PBEsol+DMFT run on MgMnSn (space group P4/nmm) finished: maximum long-time d-shell magnetic moment in the paramagnetic phase = 3.458 μ_B, largest instantaneous d-shell magnetic moment = 3.608 μ_B